Computed values

CaO3 in Aea2; r2SCAN; ΔE_hull 89 meV/atom; cohesive energy Ec 4.19 eV per atom; theoretical density 3.03 g/cm^3
bismuth diselenide (BiSe2) in C2/m, No. 12; GW (G0W0@r²SCAN); theoretical minimum vertical gap between the valence and conduction bands 0.82 eV; Z_VBM 0.75; CBM quasiparticle weight Z 0.78; theoretical band gap in the presence of spin-orbit coupling 0.50 eV; theoretical direct band gap with SOC 0.73 eV
Ag2GeTe2S in Cmc2_1, No. 36; r²SCAN+rVV10 shifted to the HSE06 gap; refractive index na at 589 nm 3.00; real part of the refractive index for E ∥ b at 589 nm 3.09; n (E ∥ c, λ = 589 nm) 3.12
Ca2FePtO6 in P2_1/c, No. 14; r²SCAN+U; formation energy per atom -2.04 eV per atom